First-principles data

Calculations on Ga2NiCoIr2Hf2 (space group P-4m2) with PBEsol+DMFT yield an electronic specific-heat coefficient γ of 24.696 mJ/(mol K²).

When ZnS (sphalerite, F-43m) is measured, the standard entropy is 57.74 J/(mol K) (298 K). Calculations on 10H-ZnS (space group P63mc) with DFT (r2SCAN) yield a phonon contribution to the entropy (T = 50 K) of 5.8 J/(mol K), a phonon contribution to the entropy (T = 100 K) of 18.2 J/(mol K), a phonon contribution to the entropy (T = 200 K) of 41.2 J/(mol K), a phonon contribution to the entropy (T = 298 K) of 58.4 J/(mol K), a phonon contribution to the entropy (T = 600 K) of 91.4 J/(mol K) and a phonon contribution to the entropy (T = 1000 K) of 116.4 J/(mol K).